Calculated properties

HfMn4As2 [P42/mnm], (001) facet, 9.4 Å film / r²SCAN / net magnetization 1.5 μB per atom
Ag2BeSnS4 [I-42m], (110) facet, a half-occupied layer of Ag termination above S / r²SCAN / outward displacement of the outermost Ag atoms relative to the slab centre -1.02 Å
MoBeSi [Pnma] / r²SCAN / heat of formation -0.3 eV/atom
NaBiCo2F8 [Cmmm] / r2SCAN+U / Co–F nearest-neighbor distance 2.01 Å / Bi–F nearest-neighbor distance 2.25 Å / Na–F nearest-neighbor distance 2.26 Å
LaCeO2S [P3m1] / HSE06 / calculated direct band gap 2.75 eV
CsAsP2Se7 [C2] / r2SCAN+rVV10 shifted to the HSE06 gap / calculated absorption threshold measured from the band-gap energy 0.37 eV / direct absorption edge (α = 10 μm⁻¹) 2.52 eV / coefficient of direct absorption for 589 nm light 0.00 per μm / ideal solar cell efficiency for a 0.5 μm thick absorber with direct absorption only 12.7 %
Hf2P2TeSe [Imm2] / BEEF-vdW (remark: without LO-TO splitting) / highest-frequency Γ mode without LO–TO splitting 298 cm-1
C4H9N [P21/c], +6.75% shear strain between [100] and [010] / r2SCAN+D3(BJ) (remark: doubtful: the cell may not be fully relaxed) / CBM effective mass 1.28 m_0
Th2O(AsO3)(AsO4) [Cm] / r²SCAN / atomic volume 15 Å3/atom
LaNiO2 [P4/mmm] / r²SCAN / bulk modulus 159 GPa
Tl2AcPuS4 [P2/m] / r2SCAN+rVV10 / atomic volume 29 Å3/atom
CaPtH2F8 [C2/m] / r2SCAN+rVV10 / H–F nearest-neighbor distance 1.00 Å / Pt–F nearest-neighbor distance 1.94 Å / Ca–F nearest-neighbor distance 2.27 Å